Cu$_2$GaAlOSe$_3$ (No. 1) / DFT-r2SCAN / lowest optical phonon at the zone centre (negative if imaginary) 50.92 cm⁻¹
Zr2Co3Pt (R-3m) / DFT-r2SCAN / resistivity times mean free path along worst axis 16.3 ×10⁻¹⁶ Ω m² / spin polarisation of current 14 %
kermesite (antimony oxysulfide), fluorine at the oxygen position (F$_\text{O}$), 2i site at (0.03, 0.4, 0.07) / DD-RSH-CAM (remark: further charges may be stable) / transition level above valence band (+1/0) 2.16 eV / transition level below conduction band (+1/0) 0.01 eV
Tl$_2$VF$_6$ (No. 225) / DFT-PBEsol / spin polarisation near the Fermi level 100 % / largest spin moment on one atom 0.832 μB
RbPtOsO$_6$ (No. 74) / DFT-r2SCAN / volume 14.2 Å³ per atom
Mo$_8$BS$_{16}$Br$_3$ (No. 147) / DFT-HSE06 / calculated band gap 1.54 eV
cubic ThNiSn(100)/cubic BaSnO$_3$(100) stack / r2SCAN+rVV10 / work of separation 2.06 J/m² / shortest distance across 1.93 Å / interface dipole 0.220 eV
monolayer PbI2 on VSe2 / r2SCAN+rVV10 with HSE06 band edges (remark: this method failed a lab check: a barrier's change between two contacts, against spectra) / hole barrier 1.618 eV